Within PBEsol, AlIn in No. 123 (remark: doubtful: the cell and its end members may not have kept one structure) is found to have a mixing enthalpy (reference states: Al and In, both in space group Fm-3m) of 152.4 meV/atom.